Calculated properties

* Re3Ge7 in Cmcm: r2SCAN meta-GGA hyperbolic spectral bandwidth Δ(ħω) 0.03 eV, mean ε2 over 800–2500 nm (interband only, no Drude term) 6.4